First-principles data

r²SCAN predicts that Au1 Sn1 in P21/m, monoclinic has a shear elastic modulus of 19.6 GPa, an elastic modulus of 54.3 GPa, a Poisson ratio of 0.39, a ρ_calc of 11.8 g/cm^3, a hydrostatic bulk modulus of 77.0 GPa and an elastic anisotropy index Aᵁ of 2.3. As measured, Au1 Sn1 (NiAs type, P63/mmc) has a density of 11.6 g/cm³. As measured, Au1 Sn1 (δ, P63/mmc) has a Young's modulus of 71 GPa (bulk specimen, resonance) and a Poisson's ratio of 0.3 (polycrystal, resonance).
r²SCAN+rVV10 predicts that Ir1 Sb1 Se4 in C2/m, monoclinic has a shear elastic modulus of 26.5 GPa, an elastic modulus of 64.9 GPa, a Poisson ratio of 0.23, a ρ_calc of 7.30 g/cm^3, a hydrostatic bulk modulus of 25.7 GPa and an elastic anisotropy index Aᵁ of 5.3.
r²SCAN predicts that Ba2 In1 Sr2 in I4/mmm, tetragonal has a shear elastic modulus of 8.1 GPa, an elastic modulus of 20.3 GPa, a Poisson ratio of 0.25, a ρ_calc of 3.59 g/cm^3, a hydrostatic bulk modulus of 13.0 GPa and an elastic anisotropy index Aᵁ of 0.52.
r²SCAN predicts that Al1 Li1 Mg1 P2 in I-4, tetragonal has a shear elastic modulus of 45 GPa and an elastic modulus of 110 GPa.
r²SCAN+rVV10 gives Hg1 In1 S6 Sc1 Sn1 in I41md, tetragonal a shear elastic modulus of 21 GPa and an elastic modulus of 57 GPa.
r²SCAN+rVV10 gives SrThBr6 in Pmma a shear elastic modulus of 12.6 GPa, an elastic modulus of 33.0 GPa, a Poisson ratio of 0.31, a ρ_calc of 5.57 g/cm^3, a hydrostatic bulk modulus of 26.3 GPa and an elastic anisotropy index Aᵁ of 1.8.
r²SCAN gives C8 Ta1 Ti7 in Fm-3m, cubic a shear elastic modulus of 206 GPa and an elastic modulus of 494 GPa.
r²SCAN predicts that Ga1 Mn4 Ta3 in P4/mmm, tetragonal has a shear elastic modulus of 93.7 GPa, an elastic modulus of 239 GPa, a Poisson ratio of 0.27, a ρ_calc of 11.9 g/cm^3, a hydrostatic bulk modulus of 173 GPa and an elastic anisotropy index Aᵁ of 0.17.
r²SCAN predicts that F8 Na2 Zn3 in C2/m, monoclinic has a shear elastic modulus of 20 GPa and an elastic modulus of 54 GPa.
r²SCAN+rVV10 predicts that Ba4 Ga1 Zn1 in P4/mmm, tetragonal has a shear elastic modulus of 10.1 GPa, an elastic modulus of 25.2 GPa, a Poisson ratio of 0.24, a ρ_calc of 4.43 g/cm^3, a hydrostatic bulk modulus of 15.6 GPa and an elastic anisotropy index Aᵁ of 0.57.
r²SCAN+rVV10 predicts that WOBr4 in I4 has a shear elastic modulus of 11.4 GPa, an elastic modulus of 28.2 GPa, a Poisson ratio of 0.24, a ρ_calc of 5.50 g/cm^3, a hydrostatic bulk modulus of 16.1 GPa and an elastic anisotropy index Aᵁ of 2.3.
r²SCAN+rVV10 gives C14H14BrFO in P1, triclinic a shear elastic modulus of 6.2 GPa, an elastic modulus of 16.2 GPa, a Poisson ratio of 0.30, a ρ_calc of 1.69 g/cm^3, a hydrostatic bulk modulus of 12.6 GPa and an elastic anisotropy index Aᵁ of 2.2.
r²SCAN predicts that γ′-divanadium pentoxide has a shear elastic modulus of 21.2 GPa, an elastic modulus of 51.4 GPa, a Poisson ratio of 0.21, a ρ_calc of 3.13 g/cm^3, a hydrostatic bulk modulus of 19.9 GPa and an elastic anisotropy index Aᵁ of 3.8. Experimentally, V2O5 (Pmmn) has a bulk modulus of 50 GPa. Experimentally, V2O5 (orthorhombic, Pmmn) has a density of 3.36 g/cm³.
r²SCAN predicts that Ir3 Si5 in P21/c, monoclinic has a shear elastic modulus of 119 GPa and an elastic modulus of 298 GPa.
r²SCAN predicts that Cr2 V2 W3 in R-3m, rhombohedral has a shear elastic modulus of 110 GPa, an elastic modulus of 280 GPa, a Poisson ratio of 0.27, a ρ_calc of 12.9 g/cm^3, a hydrostatic bulk modulus of 205 GPa and an elastic anisotropy index Aᵁ of 0.35.
r²SCAN+rVV10 gives C4H6AgN3O5 in Pnma, orthorhombic a shear elastic modulus of 5.5 GPa, an elastic modulus of 15.4 GPa, a Poisson ratio of 0.40, a ρ_calc of 2.60 g/cm^3, a hydrostatic bulk modulus of 25.7 GPa and an elastic anisotropy index Aᵁ of 1.8.